{"formula": "Bi2InS4", "sg": "Pbam", "xc": "r²SCAN+rVV10", "distance to the convex hull [meV per atom]": 115, "atomisation energy per atom [eV atom⁻¹]": 3.30, "density of states at the Fermi energy [per eV per atom]": 0.41, "γ_band [mJ/(mol K²)]": 6.86, "crystallographic density Dx [g cm⁻³]": 6.51, "formation energy with SOC [eV atom⁻¹]": -0.393}
{"formula": "YNiIrSi2", "sg": "I-4m2, tetragonal", "xc": "r2SCAN", "distance to the convex hull [meV per atom]": 35, "atomisation energy per atom [eV atom⁻¹]": 6.04, "density of states at the Fermi energy [per eV per atom]": 0.34, "γ_band [mJ/(mol K²)]": 4.00, "crystallographic density Dx [g cm⁻³]": 8.39, "formation energy with SOC [eV atom⁻¹]": -0.985}